{"formula": "monoclinic CrKCsO4", "sg": "P21/m", "xc": "r2SCAN", "m_e*[010] [m₀]": 8.4, "electron mass 6° off the a-axis [m₀]": 11, "effective mass of electrons at an angle of 6° to the normal of the ab plane [m₀]": 29}
{"formula": "NaBePO4", "sg": "I-4", "xc": "r2SCAN", "effective mass of conduction electrons within the a–b plane [m₀]": 0.55, "electron effective mass along c [m₀]": 0.56}
{"formula": "orthoferrite TmFeO3", "xc": "r2SCAN+U", "electron effective mass along [100] [m₀]": 2.2, "electron effective mass along c [m₀]": 5.2, "m_e*[010] [m₀]": 7.1}
{"formula": "rhombohedral Lu2CI2", "sg": "R-3m", "xc": "r2SCAN+rVV10", "effective mass of conduction electrons within the a–b plane [m₀]": 0.33, "electron effective mass along c [m₀]": 5.0}
{"formula": "hexagonal SnEuSi3O9", "sg": "P-6c2", "xc": "r2SCAN", "effective mass of conduction electrons within the a–b plane [m₀]": 0.69, "electron effective mass along c [m₀]": 0.59}
{"formula": "monoclinic Tm2SmRb3S6", "sg": "C2/m", "xc": "r2SCAN+rVV10", "m_e*[010] [m₀]": 0.49, "electron effective mass along [100] [m₀]": 0.49, "m_e* (⊥ ab) [m₀]": 0.67}
{"formula": "rhombohedral Ca8SrAs6", "sg": "R-3", "xc": "r2SCAN+rVV10", "effective mass of conduction electrons within the a–b plane [m₀]": 1.1, "electron effective mass along c [m₀]": 0.84}
{"formula": "trigonal ZnBaOTe", "sg": "P3m1", "xc": "r2SCAN+rVV10", "effective mass of conduction electrons within the a–b plane [m₀]": 0.16, "electron effective mass along c [m₀]": 0.76}
{"formula": "TlBi2PuO8", "sg": "C2/m", "xc": "r2SCAN", "m_e*[010] [m₀]": 1.3, "effective mass of electrons at an angle of 17° to the normal of the ab plane [m₀]": 1.4, "electron mass 17° off the a-axis [m₀]": 23}
{"formula": "tetragonal MnCaSi", "sg": "P4/nmm", "xc": "r2SCAN", "effective mass of conduction electrons within the a–b plane [m₀]": 0.44, "electron effective mass along c [m₀]": 2.8}
{"formula": "orthorhombic Rb2Cr2O9As2", "sg": "Pnma", "xc": "r2SCAN+U", "m_e*[010] [m₀]": 0.84, "electron effective mass along [100] [m₀]": 24}
{"formula": "monoclinic C15H9NO3", "sg": "P21", "xc": "r2SCAN+rVV10", "m_e*[010] [m₀]": 0.91, "electron effective mass along a direction 4° from [10−1] [m₀]": 4.4, "electron effective mass along a direction 26° from [101] [m₀]": 22}
{"formula": "monoclinic NbOsRbO6", "sg": "Cm", "xc": "r2SCAN", "m_e*[010] [m₀]": 5.8, "electron effective mass along [100] [m₀]": 12, "m_e* (⊥ ab) [m₀]": 35}
{"formula": "AgTe2F9", "sg": "P-1", "xc": "r2SCAN", "electron effective mass along a direction 25° from [101] [m₀]": 3.8, "electron effective mass m* along a direction tilted 11° from the reciprocal axis b* [m₀]": 9.2, "electron effective mass along a direction 15° from [10−1] [m₀]": 33}
{"formula": "monoclinic C18H6S3", "sg": "P21", "xc": "r2SCAN+rVV10", "electron mass in a direction 15° away from the perpendicular to the b–c plane [m₀]": 7.2, "m_e*[010] [m₀]": 9.9, "electron mass 15° off the c-axis [m₀]": 19}
{"formula": "Bi4As2Se3", "sg": "P-3m1", "xc": "r2SCAN+rVV10", "effective mass of conduction electrons within the a–b plane [m₀]": 0.092, "electron effective mass along c [m₀]": 3.4}
{"formula": "monoclinic BeKCl3", "sg": "C2/m", "xc": "r2SCAN+rVV10", "electron mass 6° off the a-axis [m₀]": 0.43, "effective mass of electrons at an angle of 6° to the normal of the ab plane [m₀]": 0.44, "m_e*[010] [m₀]": 0.45}
{"formula": "triclinic C12H9BrN4O", "sg": "P-1", "xc": "r2SCAN+rVV10", "electron effective mass along a direction 27° from [10−1] [m₀]": 4.7, "electron effective mass along a direction 20° from [1−11] [m₀]": 5.0, "electron effective mass along a direction 23° from [111] [m₀]": 12}
{"formula": "MnVI4", "sg": "P2/m", "xc": "r2SCAN+U+rVV10", "m_e*[010] [m₀]": 0.61, "electron effective mass along a direction 7° from [101] [m₀]": 29}
{"formula": "tetragonal PaCr2CdO8", "sg": "I-4m2", "xc": "r2SCAN+U", "effective mass of conduction electrons within the a–b plane [m₀]": 8.2, "electron effective mass along c [m₀]": 2.7}
{"formula": "LaPrZr2O7", "sg": "Imma", "xc": "r2SCAN", "electron effective mass along [100] [m₀]": 0.95, "electron effective mass along c [m₀]": 1.0, "m_e*[010] [m₀]": 1.1}
{"formula": "monoclinic CaBa2F8", "sg": "Cm", "xc": "r2SCAN", "electron effective mass along a direction 11° from [10−1] [m₀]": 3.6, "electron effective mass along a direction 19° from [101] [m₀]": 37}
{"formula": "LiHgZn2F8", "sg": "Cmmm", "xc": "r2SCAN", "electron effective mass along [100] [m₀]": 10, "electron effective mass along c [m₀]": 17}
{"formula": "tetragonal URb4S5", "sg": "I4/m", "xc": "r2SCAN+rVV10", "electron effective mass along c [m₀]": 38}